Simulation summary

DFT (PBE) gives cubic Er4 In6 Rh7 (#229) (remark: 4f moments left out) a magnetic moment of 0.00 μB/formula unit.

r2SCAN+U predicts that LiFe(SeO3)2 (I-42d) has a total magnetic moment of 0.00 μB/formula unit.

DFT (PBE) predicts that tetragonal Cl2 Fe2 O4 Sr3 (#139) has a net magnetic moment of 0.00 μB/formula unit.

r2SCAN meta-GGA gives tetragonal Ca2 Ir4 Mn1 P3 (#115) a total spin moment per formula unit of 0.00 μB.

SCAN predicts that cubic Ag1 Ga2 Ti1 (#225) (remark: another spin order may be lower) has a total magnetic moment per formula unit of 1.35 μB.

r2SCAN+rVV10 gives monoclinic F4 Hg1 Ti4 W1 (#8) a magnetic moment of 1.10 μB/formula unit.

r2SCAN meta-GGA predicts that KBe2AlF8 (C2/m) has a net magnetic moment per formula unit of 0.00 μB.

r2SCAN meta-GGA predicts that PuTl7 (Fm-3m) (remark: the magnetic order is undecided) has a total spin moment of 5.78 μB/formula unit.

r2SCAN+rVV10 predicts that CsNaZrO3 (Cmcm) has a total spin moment of 0.00 μB/formula unit.

DFT (PBEsol) gives trigonal Co3 Ge1 Si2 (#164) (remark: another spin order may be lower) a net moment per formula unit of 1.56 μB.

r2SCAN meta-GGA gives Co3Ni4Pd (R-3m) a net moment of 8.90 μB per formula unit.

r2SCAN+rVV10 predicts that tetragonal Ag2 Ba1 Ge1 S4 (#121) has a magnetic moment per formula unit of 0.00 μB.